Computed values

Q: What does the relaxation of a second structure type (r2SCAN) give for ZrNH (F-43m)?
A: The computed functional's gap in the ZrBeSi-type form is 1.51 eV.